DFT results

We ran r2SCAN on ScCo₂Al (Pmma) and found that its E_hull is 95 meV per atom, its cohesive energy of the solid is 4.59 eV/atom, its DOS(EF) is 0.65 per eV per atom, its γ_band is 6.16 mJ/(mol K²) and its crystallographic density Dx is 5.27 g/cm^3.
We ran r2SCAN on Y₆AlSi₂ (Immm) and found that its E_hull is 6 meV per atom, its cohesive energy of the solid is 4.75 eV/atom, its DOS(EF) is 0.61 per eV per atom, its γ_band is 13.05 mJ/(mol K²) and its crystallographic density Dx is 4.36 g/cm^3.
We ran r²SCAN+rVV10 on Ba₂Ag₃AuBi₄ (P4̄m2) and found that its E_hull is 40 meV per atom, its cohesive energy of the solid is 3.28 eV/atom, its DOS(EF) is 0.34 per eV per atom, its γ_band is 8.0 mJ/(mol K²), its crystallographic density Dx is 9.43 g/cm^3 and its formation energy with SOC is -0.463 eV/atom.
We ran r2SCAN on YThPt₆ (P4/mmm) and found that its E_hull is 0.0 meV per atom, its cohesive energy of the solid is 6.64 eV/atom, its DOS(EF) is 0.37 per eV per atom, its γ_band is 6.96 mJ/(mol K²), its crystallographic density Dx is 17.25 g/cm^3 and its formation energy with SOC is -1.077 eV/atom.
When Ba3Th2UN6 (C2/m) is calculated with r2SCAN, the E_hull is 0.0 meV per atom, the cohesive energy of the solid is 5.76 eV/atom, the DOS(EF) is 0.21 per eV per atom, the γ_band is 6.0 mJ/(mol K²), the crystallographic density Dx is 8.73 g/cm^3 and the formation energy with SOC is -1.427 eV/atom.
We ran r²SCAN+rVV10 on Rb₂U₂SnSe₆ (C2/m) and found that its E_hull is 1 meV per atom, its cohesive energy of the solid is 4.40 eV/atom, its DOS(EF) is 0.21 per eV per atom, its γ_band is 5.4 mJ/(mol K²), its crystallographic density Dx is 5.56 g/cm^3 and its formation energy with SOC is -1.380 eV/atom.
We ran r2SCAN on TiIr₂ (C2/m) and found that its E_hull is 42 meV per atom, its cohesive energy of the solid is 7.12 eV/atom, its DOS(EF) is 0.46 per eV per atom, its γ_band is 3.21 mJ/(mol K²), its crystallographic density Dx is 16.46 g/cm^3 and its formation energy with SOC is -0.808 eV/atom.
We ran r2SCAN on LaNi₄Ga (P6̄m2) and found that its E_hull is 35 meV per atom, its cohesive energy of the solid is 4.60 eV/atom, its DOS(EF) is 0.56 per eV per atom, its γ_band is 7.98 mJ/(mol K²) and its crystallographic density Dx is 8.34 g/cm^3.
We ran r2SCAN on PrTi₂Al₂₀ (Fd3̄m) and found that its E_hull is 1 meV per atom, its DOS(EF) is 0.31 per eV per atom, its γ_band is 16.8 mJ/(mol K²) and its crystallographic density Dx is 3.29 g/cm^3. Experimentally, it has a Sommerfeld coefficient of 100 mJ/(mol K²) (CeCr2Al20 type, single crystal, approximate, 4f part after subtracting La analogue, 2-10 K above quadrupole order, relaxation calorimetry).
We ran r2SCAN on Sc₅Sb₂ (Cmcm) and found that its E_hull is 22 meV per atom, its cohesive energy of the solid is 4.35 eV/atom, its DOS(EF) is 0.89 per eV per atom, its γ_band is 14.63 mJ/(mol K²), its crystallographic density Dx is 4.73 g/cm^3 and its formation energy with SOC is -0.748 eV/atom.
We ran r2SCAN on Y₅As₃ (P6₃/mcm) and found that its E_hull is 105 meV per atom, its cohesive energy of the solid is 4.91 eV/atom, its DOS(EF) is 0.67 per eV per atom, its γ_band is 12.64 mJ/(mol K²) and its crystallographic density Dx is 5.80 g/cm^3.
We ran r2SCAN on ScMg₂Au₃ (P3̄m1) and found that its E_hull is 8 meV per atom, its cohesive energy of the solid is 3.67 eV/atom, its DOS(EF) is 0.42 per eV per atom, its γ_band is 5.88 mJ/(mol K²), its crystallographic density Dx is 10.45 g/cm^3 and its formation energy with SOC is -0.736 eV/atom.